Simulation summary

Sr4Ca4MgAg3 in P1 | DFT-r2SCAN | average distance from Mg to its 8 nearest neighbors: 3.400 angstrom